Compound, Space group, Case, Functional, "Median v_g (heat carriers, lowest-κ direction) [km s⁻¹]", Median lifetime of the phonons responsible for heat conduction along the hardest heat-flow direction [ps]
thallium aluminum fluoride (TlAlF₄), "C2/c, monoclinic", temp. 300 K, r2SCAN, 1.1, 0.67